Hf2TaMoS4Se4 (space group C2/m)
functional: HSE06+D3(BJ)
remark: not the ground state
cell volume: 506.2 Å³
number of atoms in the cell: 24

VNiTe₄ (space group P2₁/m)
functional: DFT (PBEsol)
cell volume: 284.0 Å³
number of formula units Z: 2